r2SCAN with HSE06 band edges predicts that the interface between Na and Ge (111) has an n-type Schottky barrier height of 0.685 eV and a p-type Schottky barrier height of -0.0320 eV.

r2SCAN meta-GGA gives Cd<sub>2</sub>(BO<sub>3</sub>)F (space group No. 62) a calculated direct band gap of 2.31 eV.

r2SCAN meta-GGA predicts that β-cerium disulfide (T = 300 K) has a force from third-order IFCs as % of that from second-order IFCs at classical thermal displacements of 17, a 4ph percentage of the scattering rate of heat-carrying modes of 4 and a percentage contribution of tunneling to thermal conductivity of 7.

r2SCAN meta-GGA gives CaLa<sub>3</sub>Ag<sub>2</sub> (space group No. 26) a shortest La–Ag bond length of 3.08 Å and a shortest Ca–Ag bond length of 3.14 Å.

HSE06 hybrid DFT gives RbCeMnSe<sub>3</sub> (space group No. 63) a calculated direct band gap of 2.98 eV.

r2SCAN meta-GGA gives YRu<sub>4</sub>Sn<sub>6</sub> (space group No. 121) a reflectivity for light of wavelength 450 nm of 49 %, a reflectivity for light of wavelength 550 nm of 46 %, a reflectivity for light of wavelength 633 nm of 44 % and a reflectivity for light of wavelength 650 nm of 45 %.

r2SCAN meta-GGA gives RhPt<sub>6</sub>Cu (space group No. 123) an unscreened intraband plasma energy of 5.99 eV, a minimum Drude plasma frequency over polarization directions of 5.14 eV, a plasmonic quality factor −ε<sub>1</sub>/ε<sub>2</sub> at 633 nm of 0.85, a solar absorptivity of the opaque material of 23 %, a T<sub>vis</sub> of a 10 nm film of 16 % and a width of the energy range where the principal components of Re ε differ in sign of 0.00 eV.

r2SCAN+rVV10 predicts that C15H20BrNO3 (space group P21) has a N-site V<sub>zz</sub> of -8.86 ×10²¹ V/m², a η<sub>Q</sub>(N) of 0.05, a size of the N NMR quadrupolar coupling C<sub>Q</sub> of 4.38 MHz, a N NQR frequency ν<sub>NQR</sub> (highest line) of 3.34 MHz, a Br-site V<sub>zz</sub> of 73.7 ×10²¹ V/m² and a η<sub>Q</sub>(Br) of 0.13.

r2SCAN+rVV10 predicts that Cs<sub>3</sub>SnPSe<sub>7</sub> (space group No. 2) has a shortest P–Se bond length of 2.16 Å, a Se–Se nearest-neighbor distance of 2.34 Å, a shortest Sn–Se bond length of 2.45 Å and a shortest Cs–Se bond length of 3.59 Å.

PET-OMAD-S (machine-learned potential) gives layered perovskite strontium pyroniobate (space group No. 36) (biaxial ε<sub>∥</sub> = -4.5%, (001) plane) a strain energy of 28.94 meV per atom and an average in-plane stress (σ<sub>xx</sub> + σ<sub>yy</sub>)/2 (tensile > 0) of -7.499 GPa.

HSE06+D3 gives C<sub>4</sub>H<sub>12</sub>Al<sub>2</sub>B<sub>12</sub>Cl<sub>12</sub> (space group No. 14) a smallest first-neighbour distance of boron of 1.747 Å and a longest B bond length in the first coordination shell of 1.812 Å.

TASK gives AgBiSTe (space group No. 160) a calculated minimum direct band gap of 1.910 eV.

r2SCAN meta-GGA gives Ag<sub>2</sub>ZrF<sub>8</sub> (space group No. 164) an in-plane electron effective mass m*<sub>ab</sub> of 28 mₑ and an effective mass of electrons along the crystallographic c axis of 0.37 mₑ.

r2SCAN meta-GGA predicts that SrPt<sub>4</sub>As<sub>6</sub> (space group No. 15) has a K/G of 2.09, a v<sub>l</sub> of 4.55 km/s, a transverse elastic wave velocity v<sub>t</sub> of 2.46 km/s, a mean sound velocity v<sub>m</sub> of 2.75 km/s, a characteristic Debye temperature Θ of 302 K and a minimum lattice thermal conductivity κ<sub>min</sub> of 0.72 W/m-K.

r2SCAN+rVV10 gives KNa<sub>3</sub>Al<sub>4</sub>Se<sub>6</sub> (space group No. 12) a cell volume per atom of 24.8 Å3/atom.

r2SCAN meta-GGA predicts that a randomly substituted solid solution of Mg<sub>0.754</sub>Sn<sub>0.246</sub>O (space group No. 225) (remark: The cell didn't keep the structure that is given, since its atoms moved up to 1.7 Å from their sites and it was strained by 6%, so its values are those of a distorted form) has a cell volume per atom of 12.2 Å3/atom.

r2SCAN meta-GGA predicts that the (001) surface plane of TiMo<sub>5</sub>Si<sub>2</sub> (space group No. 115) (top layer Ti, then Mo<sub>2</sub>Si and, on the other side, top layer Mo<sub>2</sub>Si, then Mo) has a mean E<sub>surf</sub> of 2.72 J m-2 and an average isotropic surface stress (positive = tensile) of 2.7 N/m.

HSE12s predicts that YPt3B2 (space group P6/mmm) has a calculated electronic band gap of 0.00 eV.

DFT-LDA predicts that Sn5Ge3O8 (space group Pmm2) (remark: doubtful: the gap is so narrow that the bands may be inverted) has a hole conductivity effective mass (directional harmonic mean) of 1.351 mₑ.

r2SCAN meta-GGA gives Sc<sub>2</sub>MnFeGe<sub>2</sub>C (space group No. 8) a Bader partial charge averaged over Sc sites of 1.63 e, a Bader partial charge averaged over Mn sites of 0.41 e, a Bader partial charge averaged over Fe sites of 0.14 e, a Bader partial charge averaged over Ge sites of -1.03 e and a Bader partial charge averaged over C sites of -1.75 e.

r2SCAN meta-GGA gives Li<sub>2</sub>ZnSnS<sub>4</sub> (space group No. 7) a lattice contribution to the thermal conductivity along a at 300 K (Boltzmann transport, r2SCAN functional) of 8.81 W/m-K, a lattice thermal conductivity along the b axis at 300 K (BTE, r2SCAN) of 7.70 W/m-K, a lattice thermal conductivity κ<sub>L</sub> in the c direction at 300 K from the phonon BTE with the r2SCAN functional of 7.84 W/m-K, a κ-weighted median phonon MFP (r2SCAN, BTE, 300 K) of 115.7 nm, a κ<sub>L</sub> (avg., isotopically pure, 300 K, r2SCAN-BTE) of 8.06 W/m-K and a four-phonon contribution to the total scattering rate of heat-carrying phonons at 300 K (BTE, r2SCAN) of 10.9 %.

r2SCAN meta-GGA gives Mg4AgGa5 (space group P4/mmm) an interband contribution to ε<sub>2</sub> at 0.5 eV of 99, an interband contribution to ε<sub>2</sub> at 0.75 eV of 65, an interband contribution to ε<sub>2</sub> at 1 eV of 31, an interband contribution to ε<sub>2</sub> at 1.25 eV of 31, an interband contribution to ε<sub>2</sub> at 1.5 eV of 18 and an interband contribution to ε<sub>2</sub> at 2 eV of 14.

r2SCAN meta-GGA predicts that Zr3IrPt2Al3 (space group P-62m) has a shear modulus of 43.8 GPa, an E-modulus of 121 GPa, a Poisson ratio of 0.38, a calculated density of 9.80 g/cm3, a bulk modulus B of 167 GPa and a universal anisotropy factor A<sub>U</sub> of 1.5.

EAM (force field) gives TaAg (space group Pm-3m) a cell volume per atom of 18.0 Å3/atom.

r2SCAN meta-GGA gives Zr<sub>2</sub>InC MAX phase a bulk modulus B of 127 GPa. As measured, it has a bulk modulus of 127 GPa (MAX phase).

r2SCAN+rVV10 predicts that K₂HgSnTe₄ (space group No. 121) has a m<sub>h</sub>* (ab plane) of 0.63 mₑ and an effective mass of holes in the c direction of 1.2 mₑ.

HSE06 hybrid DFT gives Li4SBr2 (space group P4122) a calculated direct band gap of 4.19 eV and a calculated band-gap energy (incl. SOC) of 4.18 eV.

HSE06 hybrid DFT gives C12H11CuIN3O (space group P-1) a calculated electronic band gap of 2.82 eV.

r2SCAN with HSE06 band edges gives an Al<sub>Sn</sub> center in strontium stannate (SrSnO<sub>3</sub>) (space group No. 63) (remark: further charges may be stable) a (0/-1) CTL above the VBM of 1.70 eV and a (0/-1) CTL below the CBM of 2.43 eV.

GGA-PBEsol gives a Hg<sub>Li</sub> center (next to 6 Cl) in Li<sub>4</sub>Cl<sub>3</sub>Br (space group No. 221) (1 in every 16 substituted) a calculated maximum gap around the Fermi energy of 2.735 eV.

HSE06 hybrid DFT predicts that C14 Laves phase TiFe2 (space group P63/mmc) has a calculated electronic band gap of 0.00 eV.

vdW-DF2 predicts that the (100) surface plane of In<sub>2</sub>GaAs<sub>2</sub>Sb (space group No. 119) (film thickness 4.3 Å) has a surface electron affinity χ of 4.45 eV.